Simulation summary

[r2SCAN+SOC] Bi₂Sr₂O₇ [Imma] (remark: The undoped crystal's own electrons and holes change the coefficient by 10 μV/K or more up to 10¹⁸ per cm³ at 600 K and up to 10¹⁹ at 900 K, and the second set's often at heavier doping and lower temperature too. Those values, of which some even have their sign reversed, hang on the gap, and on giving electrons and holes the same relaxation time. r2SCAN usually makes a gap too narrow. HSE06 gives these bands a gap of 1.71 eV): intrinsic σ/τ along the a axis at 600 K = 0.0029 ×10¹⁸ per Ω m s, intrinsic σ/τ along the a axis at 900 K = 0.074 ×10¹⁸ per Ω m s, intrinsic b-axis conductivity normalised by the relaxation time τ at 600 K = 0.0036 ×10¹⁸ per Ω m s, intrinsic b-axis conductivity normalised by the relaxation time τ at 900 K = 0.091 ×10¹⁸ per Ω m s, relaxation-time-normalized electrical conductivity of the undoped crystal parallel to the c axis at 600 K = 0.0038 ×10¹⁸ per Ω m s, relaxation-time-normalized electrical conductivity of the undoped crystal parallel to the c axis at 900 K = 0.094 ×10¹⁸ per Ω m s
[r2SCAN shifted to the HSE06 gap] PtSr₂N₂ [I4/mmm]: refractive index perpendicular to the c axis at 589 nm = 3.32, refractive index at 589 nm for light polarized along c = 5.69
[r2SCAN+SOC] Bi₂Sr₄O [I4mm] (remark: The undoped crystal's own electrons and holes change the coefficient by 10 μV/K or more up to 10¹⁸ per cm³ at 900 K, and the second set's often at heavier doping and lower temperature too. Those values hang on the gap, and on giving electrons and holes the same relaxation time. r2SCAN usually makes a gap too narrow. HSE06 gives these bands a gap of 0.88 eV): intrinsic σ/τ along the a axis at 600 K = 0.0025 ×10¹⁸ per Ω m s, intrinsic σ/τ along the a axis at 900 K = 0.054 ×10¹⁸ per Ω m s, relaxation-time-normalized electrical conductivity of the undoped crystal parallel to the c axis at 600 K = 0.00059 ×10¹⁸ per Ω m s, relaxation-time-normalized electrical conductivity of the undoped crystal parallel to the c axis at 900 K = 0.014 ×10¹⁸ per Ω m s
[r2SCAN+rVV10] C₃H₅N₉ [P1̄]: electron density-of-states effective mass = 3.0 mₑ, effective density of states at the conduction band edge at 300 K = 1.3e+20 cm⁻³, energy separation to the next conduction band = 0.48 eV, mh* = 6.8 mₑ, m*_DOS,h = 6.7 mₑ, effective density of states in the valence band at 300 K = 4.4e+20 cm⁻³
[r2SCAN+rVV10] Pd (001) coating on Mo-terminated MoC (0001): work of separation W_sep = 5.14 J/m^2, work of adhesion Wad (at most 2γ_metal) = 4.20 J/m^2, contact angle = 0 °, interlayer distance at the interface = 2.09 angstrom
[r2SCAN+rVV10] InPdMg(210) surface [F4̄3m]: surface energy = 1.13 J/m^2
[hybrid DFT (HSE06)] Ag₃SbSe₂S₂(001) surface [C2], terminated by a half-occupied layer of Ag, with Se beneath, from the bulk band edges: surface IP = 5.84 eV
[DFT (r2SCAN)] Al₂₁Pd₈ [I4₁/a]: E_f = -0.56 eV atom⁻¹
[DFT (PBEsol)] CaSr₂BaSb₂O(100) surface [I4mm], 4.9 Å thick layer: calculated band gap Eg = 0.83 eV
[r2SCAN+U] tephroite (manganese(II) orthosilicate): bulk modulus K = 129 GPa; vs measured: bulk modulus = 128 GPa (300 K, isothermal, isotropic average)
[r2SCAN+rVV10] Bi₂InBa₂ [Cmc2₁]: absorptive part of the interband relative permittivity at 0.5 eV = 3.8, absorptive part of the interband relative permittivity at 0.75 eV = 6.5, absorptive part of the interband relative permittivity at 1 eV = 8.5, absorptive part of the interband relative permittivity at 1.25 eV = 7.8, absorptive part of the interband relative permittivity at 1.5 eV = 7.9, absorptive part of the interband relative permittivity at 2 eV = 11
[DFT (r2SCAN)] GaInMgF₆ [P312]: EFG Vzz (Mg) = 0.55 ×10²¹ V/m², asymmetry parameter of the electric field gradient at Mg = 0.00, modulus of the magnesium nuclear quadrupole coupling e²Qq/h = 2.65 MHz, frequency of the uppermost Mg NQR line = 0.796 MHz, EFG Vzz (In) = -2.78 ×10²¹ V/m², asymmetry parameter of the electric field gradient at In = 0.00